First-principles data

## ordered In1.5Ga0.5F3 (Fmmm)
DFT-r2SCAN results
principal EFG component V_zz at the Ga site: -1.16 ×10²¹ V/m²
EFG asymmetry parameter η at the Ga site: 0.49
absolute value of the nuclear quadrupole coupling constant of gallium: 4.78 MHz
highest nuclear quadrupole resonance frequency of gallium: 2.49 MHz

## Ni-Pd compound NiPd (R-3m)
DFT-r2SCAN results
principal EFG component V_zz at the Ni site: -2.15 ×10²¹ V/m²
EFG asymmetry parameter η at the Ni site: 0.00
absolute value of the nuclear quadrupole coupling constant of nickel: 8.40 MHz
highest nuclear quadrupole resonance frequency of nickel: 4.20 MHz
principal EFG component V_zz at the Pd site: 3.94 ×10²¹ V/m²
EFG asymmetry parameter η at the Pd site: 0.00

## C18H12BeN2O2S2 (Aea2)
r2SCAN+rVV10 results
principal EFG component V_zz at the S site: 16.1 ×10²¹ V/m²
EFG asymmetry parameter η at the S site: 0.45
absolute value of the nuclear quadrupole coupling constant of sulfur: 27.0 MHz
highest nuclear quadrupole resonance frequency of sulfur: 14.0 MHz

## Ni3Sn2V(PO4)6 (R3)
r2SCAN+U results
principal EFG component V_zz at the V site: -9.33 ×10²¹ V/m²
EFG asymmetry parameter η at the V site: 0.00
absolute value of the nuclear quadrupole coupling constant of vanadium: 11.7 MHz
highest nuclear quadrupole resonance frequency of vanadium: 2.51 MHz

## ordered ZrSe1.5S0.5 (Pmn21)
r2SCAN+rVV10 results
principal EFG component V_zz at the S site: 0.094 ×10²¹ V/m²
EFG asymmetry parameter η at the S site: 0.15
absolute value of the nuclear quadrupole coupling constant of sulfur: 0.158 MHz
highest nuclear quadrupole resonance frequency of sulfur: 0.080 MHz

## LaRhSb (I41md)
r2SCAN+rVV10 results
principal EFG component V_zz at the La site: -7.38 ×10²¹ V/m²
EFG asymmetry parameter η at the La site: 0.36
absolute value of the nuclear quadrupole coupling constant of lanthanum: 36.7 MHz
highest nuclear quadrupole resonance frequency of lanthanum: 7.77 MHz
principal EFG component V_zz at the Rh site: 11.4 ×10²¹ V/m²
EFG asymmetry parameter η at the Rh site: 0.49

## strontium copper silver arsenide Sr2Cu3AgAs4 (P-4m2)
DFT-r2SCAN results
principal EFG component V_zz at the Sr site: 1.43 ×10²¹ V/m²
EFG asymmetry parameter η at the Sr site: 0.01
absolute value of the nuclear quadrupole coupling constant of strontium: 10.6 MHz
highest nuclear quadrupole resonance frequency of strontium: 1.76 MHz
principal EFG component V_zz at the Ag site: 0.28 ×10²¹ V/m²
EFG asymmetry parameter η at the Ag site: 0.00

## KNaPo (Pnma)
r2SCAN+rVV10 results
principal EFG component V_zz at the K site: 0.80 ×10²¹ V/m²
EFG asymmetry parameter η at the K site: 0.02
absolute value of the nuclear quadrupole coupling constant of potassium: 1.16 MHz
highest nuclear quadrupole resonance frequency of potassium: 0.580 MHz
principal EFG component V_zz at the Na site: 0.163 ×10²¹ V/m²
EFG asymmetry parameter η at the Na site: 0.08

## Sr-Ca-La compound SrCa4La (P4/mmm)
DFT-r2SCAN results
principal EFG component V_zz at the Sr site: -2.19 ×10²¹ V/m²
EFG asymmetry parameter η at the Sr site: 0.00
absolute value of the nuclear quadrupole coupling constant of strontium: 16.2 MHz
highest nuclear quadrupole resonance frequency of strontium: 2.69 MHz
principal EFG component V_zz at the La site: 2.02 ×10²¹ V/m²
EFG asymmetry parameter η at the La site: 0.00

## Cs-Au-Ga compound CsAuGa2 (Cmcm)
DFT-r2SCAN results
principal EFG component V_zz at the Cs site: -12.5 ×10²¹ V/m²
EFG asymmetry parameter η at the Cs site: 0.41
absolute value of the nuclear quadrupole coupling constant of cesium: 1.04 MHz
highest nuclear quadrupole resonance frequency of cesium: 0.219 MHz
principal EFG component V_zz at the Ga site: 8.23 ×10²¹ V/m²
EFG asymmetry parameter η at the Ga site: 0.21

## Ba3Sr3Sb4As2 (P-62m)
r2SCAN+rVV10 results
principal EFG component V_zz at the Ba site: -2.37 ×10²¹ V/m²
EFG asymmetry parameter η at the Ba site: 0.81
absolute value of the nuclear quadrupole coupling constant of barium: 13.5 MHz
highest nuclear quadrupole resonance frequency of barium: 7.48 MHz
principal EFG component V_zz at the Sr site: -2.32 ×10²¹ V/m²
EFG asymmetry parameter η at the Sr site: 0.12

## Sr4AuGa (C2/c)
DFT-r2SCAN results
principal EFG component V_zz at the Ga site: 5.00 ×10²¹ V/m²
EFG asymmetry parameter η at the Ga site: 0.53
absolute value of the nuclear quadrupole coupling constant of gallium: 20.7 MHz
highest nuclear quadrupole resonance frequency of gallium: 10.8 MHz

## BaLaAg2 (P21/m)
DFT-r2SCAN results
principal EFG component V_zz at the Ba site: -8.18 ×10²¹ V/m²
EFG asymmetry parameter η at the Ba site: 0.95
absolute value of the nuclear quadrupole coupling constant of barium: 46.7 MHz
highest nuclear quadrupole resonance frequency of barium: 26.6 MHz
principal EFG component V_zz at the La site: 6.07 ×10²¹ V/m²
EFG asymmetry parameter η at the La site: 0.54

## lithium radium bismuth oxide LiRa4Bi3O12 (Im-3m)
DFT-r2SCAN results
principal EFG component V_zz at the Li site: 0.00 ×10²¹ V/m²
principal EFG component V_zz at the Ra site: -4.18 ×10²¹ V/m²
EFG asymmetry parameter η at the Ra site: 0.00
principal EFG component V_zz at the Bi site: -51.9 ×10²¹ V/m²
EFG asymmetry parameter η at the Bi site: 0.00
absolute value of the nuclear quadrupole coupling constant of bismuth: 530 MHz

## barium lanthanum silver oxide Ba2LaAg3O6 (P4/mmm)
DFT-r2SCAN results
principal EFG component V_zz at the Ba site: 11.8 ×10²¹ V/m²
EFG asymmetry parameter η at the Ba site: 0.00
absolute value of the nuclear quadrupole coupling constant of barium: 67.3 MHz
highest nuclear quadrupole resonance frequency of barium: 33.7 MHz
principal EFG component V_zz at the La site: -1.88 ×10²¹ V/m²
EFG asymmetry parameter η at the La site: 0.00

## Mo-Fe-Rh compound MoFeRh2 (I4/mmm)
DFT-r2SCAN results
principal EFG component V_zz at the Mo site: 1.29 ×10²¹ V/m²
EFG asymmetry parameter η at the Mo site: 0.00
absolute value of the nuclear quadrupole coupling constant of molybdenum: 0.687 MHz
highest nuclear quadrupole resonance frequency of molybdenum: 0.206 MHz
principal EFG component V_zz at the Fe site: 1.73 ×10²¹ V/m²
EFG asymmetry parameter η at the Fe site: 0.00

## ordered Na1.5Li0.5PaS3 (C2/m)
DFT-r2SCAN results
principal EFG component V_zz at the Li site: 0.023 ×10²¹ V/m²
EFG asymmetry parameter η at the Li site: 0.14
absolute value of the nuclear quadrupole coupling constant of lithium: 0.022 MHz
highest nuclear quadrupole resonance frequency of lithium: 0.011 MHz

## TlRu(HF2)F4 (P1)
DFT-r2SCAN results
principal EFG component V_zz at the H site: 0.90 ×10²¹ V/m²
EFG asymmetry parameter η at the H site: 0.26
absolute value of the nuclear quadrupole coupling constant of hydrogen: 0.062 MHz
highest nuclear quadrupole resonance frequency of hydrogen: 0.051 MHz

## yttrium rhodium germanide Y2Rh3Ge5 (Ibam)
DFT-r2SCAN results
principal EFG component V_zz at the Y site: -1.51 ×10²¹ V/m²
EFG asymmetry parameter η at the Y site: 0.57

## Ti-Ga-Sn compound Ti4GaSn (C2/m)
DFT-r2SCAN results
principal EFG component V_zz at the Ga site: 7.87 ×10²¹ V/m²
EFG asymmetry parameter η at the Ga site: 0.20
absolute value of the nuclear quadrupole coupling constant of gallium: 32.5 MHz
highest nuclear quadrupole resonance frequency of gallium: 16.4 MHz
principal EFG component V_zz at the Sn site: 9.86 ×10²¹ V/m²
EFG asymmetry parameter η at the Sn site: 0.12

## Ca-Rh-Ag compound Ca4Rh2Ag (I4/mmm)
DFT-r2SCAN results
principal EFG component V_zz at the Ca site: 3.17 ×10²¹ V/m²
EFG asymmetry parameter η at the Ca site: 0.83
absolute value of the nuclear quadrupole coupling constant of calcium: 3.13 MHz
highest nuclear quadrupole resonance frequency of calcium: 0.621 MHz
principal EFG component V_zz at the Rh site: -5.61 ×10²¹ V/m²
EFG asymmetry parameter η at the Rh site: 0.31

## Sr2Pd(OH)8 (P21/c)
DFT-r2SCAN results
principal EFG component V_zz at the Sr site: -6.27 ×10²¹ V/m²
EFG asymmetry parameter η at the Sr site: 0.73
absolute value of the nuclear quadrupole coupling constant of strontium: 46.2 MHz
highest nuclear quadrupole resonance frequency of strontium: 7.36 MHz

## Ni-Pd-Zn compound NiPd5Zn6 (Cmmm)
DFT-r2SCAN results
principal EFG component V_zz at the Ni site: 1.59 ×10²¹ V/m²
EFG asymmetry parameter η at the Ni site: 0.06
absolute value of the nuclear quadrupole coupling constant of nickel: 6.25 MHz
highest nuclear quadrupole resonance frequency of nickel: 3.12 MHz

## C19H13Br2N3O2 (C2/c)
r2SCAN+rVV10 results
principal EFG component V_zz at the O site: -15.4 ×10²¹ V/m²
EFG asymmetry parameter η at the O site: 0.21
absolute value of the nuclear quadrupole coupling constant of oxygen: 9.53 MHz
highest nuclear quadrupole resonance frequency of oxygen: 2.83 MHz
principal EFG component V_zz at the Br site: 73.0 ×10²¹ V/m²
EFG asymmetry parameter η at the Br site: 0.08

## Ti-V-Au compound Ti5VAu2 (P-4m2)
DFT-r2SCAN results
principal EFG component V_zz at the V site: 3.23 ×10²¹ V/m²
EFG asymmetry parameter η at the V site: 0.04
absolute value of the nuclear quadrupole coupling constant of vanadium: 4.06 MHz
highest nuclear quadrupole resonance frequency of vanadium: 0.870 MHz

## rubidium lithium hafnium fluoride RbLiHfF6 (P-31c)
DFT-r2SCAN results
principal EFG component V_zz at the Rb site: -3.69 ×10²¹ V/m²
EFG asymmetry parameter η at the Rb site: 0.00
absolute value of the nuclear quadrupole coupling constant of rubidium: 11.9 MHz
highest nuclear quadrupole resonance frequency of rubidium: 5.95 MHz
principal EFG component V_zz at the Li site: -0.058 ×10²¹ V/m²
EFG asymmetry parameter η at the Li site: 0.00

## lanthanum nickel silver silicide La2Ni4AgSi3 (P-4m2)
DFT-r2SCAN results
principal EFG component V_zz at the La site: -5.91 ×10²¹ V/m²
EFG asymmetry parameter η at the La site: 0.55
absolute value of the nuclear quadrupole coupling constant of lanthanum: 29.5 MHz
highest nuclear quadrupole resonance frequency of lanthanum: 6.11 MHz
principal EFG component V_zz at the Ag site: 9.49 ×10²¹ V/m²
EFG asymmetry parameter η at the Ag site: 0.00

## La3Rh2AgIn3 (P-62m)
DFT-r2SCAN results
principal EFG component V_zz at the La site: -8.27 ×10²¹ V/m²
EFG asymmetry parameter η at the La site: 0.51
absolute value of the nuclear quadrupole coupling constant of lanthanum: 41.2 MHz
highest nuclear quadrupole resonance frequency of lanthanum: 8.59 MHz
principal EFG component V_zz at the Rh site: 13.0 ×10²¹ V/m²
EFG asymmetry parameter η at the Rh site: 0.00

## NaAm(CO3)2 (Pmc21)
DFT-r2SCAN results
principal EFG component V_zz at the Na site: 1.12 ×10²¹ V/m²
EFG asymmetry parameter η at the Na site: 0.90
absolute value of the nuclear quadrupole coupling constant of sodium: 2.83 MHz
highest nuclear quadrupole resonance frequency of sodium: 1.59 MHz

## YWN2 (Pnma)
DFT-r2SCAN results
principal EFG component V_zz at the Y site: 2.48 ×10²¹ V/m²
EFG asymmetry parameter η at the Y site: 0.79
principal EFG component V_zz at the W site: -15.9 ×10²¹ V/m²
EFG asymmetry parameter η at the W site: 0.57

## magnesium manganese protactinium oxide MgMnPa2O8 (C2)
DFT-r2SCAN results
principal EFG component V_zz at the Mg site: -1.22 ×10²¹ V/m²
EFG asymmetry parameter η at the Mg site: 0.16
absolute value of the nuclear quadrupole coupling constant of magnesium: 5.88 MHz
highest nuclear quadrupole resonance frequency of magnesium: 1.76 MHz
principal EFG component V_zz at the Mn site: -1.11 ×10²¹ V/m²
EFG asymmetry parameter η at the Mn site: 0.97

## cesium indium oxide Cs3InO3 (P21/c)
r2SCAN+rVV10 results
principal EFG component V_zz at the In site: 16.1 ×10²¹ V/m²
EFG asymmetry parameter η at the In site: 0.26
absolute value of the nuclear quadrupole coupling constant of indium: 301 MHz
highest nuclear quadrupole resonance frequency of indium: 49.9 MHz